First-principles data

1. Rb2Ti(IO3)6 (space group R-3): r²SCAN density-of-states mass of conduction electrons 6.8 m0, effective density of states at the conduction band edge at 300 K 4.4e+20 cm^-3, gap to the next-higher conduction band 0.00 eV, effective mass of holes 5.7 m0, hole DOS mass m_dh 5.5 m0, effective valence band density of states (300 K) 3.2e+20 cm^-3
2. Al2Ga3InFe6 (space group #8): PBEsol+SOC mean density of states in a window of roughly ±0.4 eV centred on E_F 1.043 states/eV per atom, largest on-site spin moment 1.793 μ_B, maximum magnitude of the site-projected orbital moment 0.063 μ_B
3. YFBr2 (space group Immm), sheet, 3 layers: r2SCAN+D3(BJ) energy of cleavage 0.18 J m-2
4. LiAuF4 (space group C2/c), interstitial Cu: r2SCAN with HSE06 band edges number of unpaired electrons per defect of charge +2 1, number of unpaired electrons per defect of charge +1 0.00, number of unpaired electrons per defect of charge 0 1, number of unpaired electrons per defect of charge -1 2
5. Co3AgTl2F12 (space group #166): r2SCAN+U E_above_hull 61 meV/atom, calculated density 5.76 g/cm³, heat of formation with spin-orbit effects included -2.025 eV atom⁻¹
6. PbCaSr2O (space group #123): r²SCAN calculated density 5.60 g/cm³, signed distance to the hull of all other phases (positive above) 41 meV/atom, cohesive energy 3.94 eV atom⁻¹, Fermi-level density of states 0.01 per eV per atom
7. Ca4RuIn (space group C2/c): r²SCAN mean Bader effective charge Q_B of Ca 1.21 e, mean Bader effective charge Q_B of Ru -2.06 e, mean Bader effective charge Q_B of In -2.77 e
8. Na2ZnV2O7 (space group P-421m): r²SCAN volume per atom 14.3 Å³/atom
9. K3ClF2 (space group #71): r2SCAN+rVV10 electron band mass 0.53 m0
10. Li3YSc2Te6 (space group C2/m): r2SCAN+rVV10 shifted to the HSE06 gap refractive index at 589 nm normal to the ab plane 3.14, refractive index along the b axis at 589 nm 3.80, refractive index n along [100] at λ = 589 nm 3.81
11. film of α-W(110) on BaO2(001): r2SCAN+rVV10 (remark: this method failed a lab check: work of separation) separation work 4.52 J m-2
12. cubic tricobalt tetroxide, at 300 kelvin: r2SCAN+U median free path of the heat carriers 190 nm, median group velocity of heat-carrying phonons 4.0 km/s, median heat-carrier lifetime 46 ps
13. GaRuMg (space group #63): PET-OMat-S (machine-learned potential) ΔE_f -0.23 eV atom⁻¹
14. AgBaS2 (space group #63): r²SCAN volume per atom 26.5 Å³/atom
15. In2Al3N5 (space group R-3m), -1% uniaxial strain along [11-20]: SCAN+rVV10 calculated minimum direct band gap 2.819 eV
16. monoclinic cobalt metagermanate: HSE06 calculated lowest direct bandgap 2.93 eV
17. CoTaTi (space group #69): r²SCAN CIE 1976 lightness 81, a* value 1, colour coordinate b* 2, C*_ab 2
18. CaSn2P2 (space group R-3m): r2SCAN+rVV10 ΔE_f -0.61 eV atom⁻¹
19. BaCu3Rh4O12 (space group Im-3): r2SCAN+U O 2p electron count per atom (filled states) 4.9, O 2p-band center vs. E_F (occupied states) -3.89 eV
20. SrMg3Pd2 (space group P6/mmm): r²SCAN Sr 4d projected DOS at the Fermi level (states/eV per Sr atom) 0.77, Pd 4d projected DOS at the Fermi level (states/eV per Pd atom) 0.15
21. CuLaBaTe2Se (space group #63): HSE06 calculated lowest direct bandgap 1.83 eV, calculated band gap in the presence of spin-orbit coupling 1.22 eV, calculated smallest same-k valence-to-conduction gap with SOC 1.70 eV
22. CrCoLa2O6 (space group #14): r2SCAN+U phonon free energy at 50 K 62 meV/atom, phonon free energy at 100 K 61 meV/atom, phonon free energy at 200 K 52 meV/atom, phonon free energy at 298 K 35 meV/atom, phonon free energy at 600 K -53 meV/atom, phonon free energy at 1000 K -225 meV/atom
23. Li2In2SiSe6 (space group Cc), Sm on In's site, site 4a at 0.34 0.07 0.01: HSE06 (remark: 4f levels left out) ε(0/+) − E_v 0.01 eV, E_c − ε(0/+) 2.45 eV
24. Bi2SrO4 (space group #166): r2SCAN+rVV10 shifted to the HSE06 gap long-wavelength limit of the optical refractive index n_∞ 2.14, high-frequency relative permittivity 4.57, refractive index at 589 nm 2.24, birefringence Δn at long wavelengths 0.130, birefringence at 589 nm 0.167, Abbe number 15